Simulation summary

## Y2Ru in Pnma
r2SCAN results
unit-cell volume (Z = 4): 289.0 Å³

## La3ScAs4 in R3m
r2SCAN+rVV10 results
unit cell volume (hexagonal axes, Z = 12): 2594 Å³
volume per atom: 27.02 Å³